DFT results

Q: What does DFT-r2SCAN give for the (112) K2NaN3H6 surface in P42/m, #84 (2 H (out of NH4) termination above half a layer of K, NH2 (out of NH4) and N, from the bulk band edges)?
A: The surface ionisation energy is 3.8 eV.

Task: estimate the DFT-r2SCAN result for Sn2AlPd6 in P-62m, #189.
Answer: ε′(633 nm) 5.7 and imaginary part of the dielectric function at 633 nm 21

Task: estimate the vdW-DF2 result for ordered Zn0.75Cd0.25O in Pmmm, #47.
Answer: frequency of the lowest Γ-point optical mode (negative values denote imaginary frequencies) -165.5 cm-1

Q: What does PET-OMat-S (machine-learned potential) give for SnIrTiLi in F-43m, #216 (remark: without LO-TO splitting)?
A: The top zone-centre optical mode is 386 cm-1.

Task: estimate the DFT-r2SCAN result for Zr3Hf3Sc in P63/m, #176.
Answer: bare conduction-electron plasma energy Ep 2.98 eV, lowest bare plasma energy over all polarisations 2.81 eV, lowest bulk plasmon energy 9.33 eV, solar energy absorption of an opaque layer 41 %, T_vis of a 10 nm film 17 % and bandwidth of hyperbolic dispersion 0.00 eV

Task: estimate the DFT-r2SCAN result for MgZnO2 in P4/nmm (at 4 GPa).
Answer: relative volume change -2.079 %

Task: estimate the DFT-r2SCAN result for Cu5Fe in C2/m, #12.
Answer: C46 11.5 GPa

Q: What does r²SCAN+U+rVV10 give for NiSb2F12 in P-1?
A: The me* at 15° from the (010) plane normal is 0.70 m_0, the electron effective mass along a direction 24° from [10−1] is 0.75 m_0 and the electron effective mass along a direction 13° from [101] is 0.78 m_0.

Task: estimate the DFT-PBEsol result for ZnIn2GeO6 in R-3.
Answer: CBM effective mass 0.18 m_0

Q: What does DFT-r2SCAN give for MgNb2Ru5B2 in P4/mbm?
A: The absorptive part of the interband relative permittivity at 3 eV is 24 and the absorptive part of the interband relative permittivity at 5 eV is 12.

Q: What does DFT-r2SCAN give for OsRuGd2P2O2 in P-4m2, #115?
A: The magnitude of the spin contribution to the gadolinium magnetic moment in the presence of SOC is 6.82 μ_B.

Task: estimate the PET-OMat-S (machine-learned potential) result for SnMn2S4 in Cmmm, #65.
Answer: frequency of the lowest Γ-point optical mode (negative values denote imaginary frequencies) 74.60 cm-1